Task: estimate the r²SCAN result for Y₆Ni₂Al (space group Immm, #71).
Answer: interband ε2 (0.5 eV) 54, interband ε2 (0.75 eV) 46, interband ε2 (1 eV) 38, interband ε2 (1.25 eV) 31, interband ε2 (1.5 eV) 25 and interband ε2 (2 eV) 17